Calculated properties

Ni$_5$SiSe$_2$ (space group #139), sheet, 1L by DFT (LDA) (remark: doubtful: it includes the strain energy of another functional's geometry) => ΔH$_f$ -0.43 eV/atom
NaGaTe2 (space group Pna21) by DFT-r2SCAN => ΔH$_f$ -0.71 eV/atom
ZrMnN$_2$ (space group #156) by DFT-r2SCAN => ΔH$_f$ -1.29 eV/atom
Pd$_3$BaSb (space group #74) by DFT-r2SCAN => ΔH$_f$ -0.70 eV/atom
Cs3NaAu2AsP (space group Pm) by r2SCAN+D3(BJ) (remark: doubtful: it includes the strain energy of another functional's geometry) => ΔH$_f$ -0.52 eV/atom
RhNi$_2$Ge (space group #4) by DFT-r2SCAN => ΔH$_f$ -0.25 eV/atom
CaAuAl (space group P4/nmm) by DFT-r2SCAN => ΔH$_f$ -0.71 eV/atom
W$_6$TaTi$_2$ (space group #12) by DFT-HSE06 => ΔH$_f$ -0.04 eV/atom
CoMn$_3$ (space group #123) by SevenNet-l3i5 (machine-learned potential) (remark: doubtful: it relaxed to a cell whose proportions differ from the given one's by over 8%) => ΔH$_f$ 0.00 eV/atom
MoSrLiF$_6$ (space group #149) by r2SCAN+U => ΔH$_f$ -3.36 eV/atom
PtRuCoV (space group #47) by DFT-r2SCAN => ΔH$_f$ -0.31 eV/atom
CrB-type ScSi by vdW-DF-cx => ΔH$_f$ -0.90 eV/atom
Cu$_4$KAsS$_4$ (space group #4) by RPBE (remark: it relaxed far from the starting structure) => ΔH$_f$ -0.34 eV/atom
CuLaSrTe$_3$ (space group #63) by r2SCAN+rVV10 => ΔH$_f$ -1.46 eV/atom
SnZnCu$_2$O$_4$ (space group #12) by r2SCAN+D3(BJ) => ΔH$_f$ -1.26 eV/atom
Li5AgSb2O8 (space group P-4) by DFT-r2SCAN => ΔH$_f$ -1.61 eV/atom
AlB3N2P2 (space group Pmm2) by RPA@r2SCAN (remark: doubtful: it includes the strain energy of another functional's geometry) => ΔH$_f$ -0.31 eV/atom
TlGa$_3$InSb$_5$ (space group #160) by WC (remark: doubtful: it includes the strain energy of another functional's geometry) => ΔH$_f$ -0.02 eV/atom
Th7Rh3 (space group P63mc) by DFT (LDA) => ΔH$_f$ -0.54 eV/atom [expt.: formation enthalpy -757.3 kJ/mol (hexagonal, 298 K)]
TaTiTbN$_4$ (space group #14) by DFT-r2SCAN => ΔH$_f$ -1.65 eV/atom
CsScBiH (space group P3m1) by DFT-PBEsol => ΔH$_f$ -0.38 eV/atom
Si$_2$BAsO$_8$ (space group #81) by DFT-r2SCAN => ΔH$_f$ -2.32 eV/atom
Al$_2$YbC$_2$ (space group #164) by DFT-r2SCAN => ΔH$_f$ -0.41 eV/atom
Pd$_9$NiV$_2$ (space group #123) by DFT-r2SCAN => ΔH$_f$ -0.19 eV/atom